Formula	Symmetry	System	Functional	Result	lab value
monoclinic BiSbAs2	#6	-	r²SCAN+rVV10	ΔE_hull 5 meV atom⁻¹; cohesive energy 2.89 eV per atom; electronic density of states at the Fermi level N(EF) 0.07 per eV per atom; bare electronic specific heat coefficient γ 0.60 mJ/(mol K²); ρ_calc 7.36 g cm⁻³; E_form (SOC) 0.007 eV per atom	-
trigonal Ga2Zn2ScSr	#164	-	r2SCAN	ΔE_hull 0.0 meV atom⁻¹; cohesive energy 2.95 eV per atom; electronic density of states at the Fermi level N(EF) 0.38 per eV per atom; bare electronic specific heat coefficient γ 5.34 mJ/(mol K²); ρ_calc 5.34 g cm⁻³	-
tetragonal IrCrZnO6	#102	-	r2SCAN	ΔE_hull 135 meV atom⁻¹; cohesive energy 4.60 eV per atom; electronic density of states at the Fermi level N(EF) 0.12 per eV per atom; bare electronic specific heat coefficient γ 2.61 mJ/(mol K²); ρ_calc 7.33 g cm⁻³; E_form (SOC) -1.376 eV per atom	-
monoclinic Pd2Ac5O12	#12	-	r2SCAN	ΔE_hull 14 meV atom⁻¹; cohesive energy 5.74 eV per atom; electronic density of states at the Fermi level N(EF) 0.40 per eV per atom; bare electronic specific heat coefficient γ 17.7 mJ/(mol K²); ρ_calc 8.07 g cm⁻³; E_form (SOC) -2.594 eV per atom	-
triclinic PtGe2	#2	-	r2SCAN	ΔE_hull 116 meV atom⁻¹; cohesive energy 4.70 eV per atom; electronic density of states at the Fermi level N(EF) 0.27 per eV per atom; bare electronic specific heat coefficient γ 1.89 mJ/(mol K²); ρ_calc 10.51 g cm⁻³; E_form (SOC) -0.212 eV per atom	-
orthorhombic Pt2MgAgO6	#65	-	r2SCAN	isochoric heat capacity CV at T = 50 K 28 J/(mol K); isochoric heat capacity CV at T = 100 K 73 J/(mol K); isochoric heat capacity CV at T = 200 K 143 J/(mol K); isochoric heat capacity CV at T = 298 K 185 J/(mol K); isochoric heat capacity CV at T = 600 K 229 J/(mol K); isochoric heat capacity CV at T = 1000 K 242 J/(mol K)	-
Pd5In3	-	-	r2SCAN	volume change on formation from the elements -12.82 %; heat of formation (ΔH_form) -454.24 kJ/mol; energy above competing phases -10.24 kJ/mol; Young's modulus (Y) 100.500 GPa; B 142.9 GPa; shear modulus (μ) 36.3 GPa	-
rhombohedral Y2LaP	#166	-	r²SCAN+rVV10	ΔE_hull 110 meV atom⁻¹; cohesive energy 4.95 eV per atom; electronic density of states at the Fermi level N(EF) 1.13 per eV per atom; bare electronic specific heat coefficient γ 10.68 mJ/(mol K²); ρ_calc 4.67 g cm⁻³	-
beta-MnB	-	+0.75% strain applied along the [010] axis	PBEsol+DMFT	coefficient of the T-linear term in the electronic heat capacity 22.00 mJ/(mol K²)	unstrained MnB (Pnma): Sommerfeld coefficient = 5.48 mJ/(mol K²)
TiB	Pnma	-	r2SCAN	isochoric heat capacity CV at T = 50 K 1.2 J/(mol K); isochoric heat capacity CV at T = 100 K 9.0 J/(mol K); isochoric heat capacity CV at T = 200 K 25.4 J/(mol K); isochoric heat capacity CV at T = 298 K 35.0 J/(mol K); isochoric heat capacity CV at T = 600 K 45.2 J/(mol K); isochoric heat capacity CV at T = 1000 K 48.2 J/(mol K)	-
hexagonal NbS	#187	-	PET-OMAD-S (machine-learned potential)	αV/3 (300 K) 8.680 ppm/K; Grüneisen coefficient at a temperature of 300 K 1.821; isobaric heat capacity at 300 K 44.90 J/(mol K); standard entropy at 298.15 K 51.60 J/(mol K)	-
tetragonal GaAg6Mg2	#136	-	r2SCAN	ΔE_hull 2 meV atom⁻¹; cohesive energy 2.72 eV per atom; electronic density of states at the Fermi level N(EF) 0.23 per eV per atom; bare electronic specific heat coefficient γ 4.95 mJ/(mol K²); ρ_calc 8.22 g cm⁻³	-
orthorhombic VDyO3	#62	-	r²SCAN+U	phonon entropy at 50 K 6.0 J/(mol K); phonon entropy at 100 K 22.0 J/(mol K); phonon entropy at 200 K 60.5 J/(mol K); phonon entropy at 298 K 94.5 J/(mol K); phonon entropy at 600 K 170.0 J/(mol K); phonon entropy at 1000 K 231.0 J/(mol K)	-
orthorhombic AlPtLa	#57	-	r2SCAN	ΔE_hull 54 meV atom⁻¹; cohesive energy 5.47 eV per atom; electronic density of states at the Fermi level N(EF) 0.62 per eV per atom; bare electronic specific heat coefficient γ 4.35 mJ/(mol K²); ρ_calc 9.01 g cm⁻³; E_form (SOC) -1.062 eV per atom	-
Sr3AuIn3Ge2	P-62m	-	r2SCAN	ΔE_hull 18 meV atom⁻¹; cohesive energy 3.30 eV per atom; electronic density of states at the Fermi level N(EF) 0.21 per eV per atom; bare electronic specific heat coefficient γ 4.50 mJ/(mol K²); ρ_calc 6.71 g cm⁻³; E_form (SOC) -0.667 eV per atom	-
trigonal Fe2Si	#164	-	r2SCAN	heat capacity at constant pressure (T = 300 K) 66.6 J/(mol K); specific heat capacity at 300 K 0.476 J/(g K); electronic specific heat Cel 0.6 J/(mol K)	-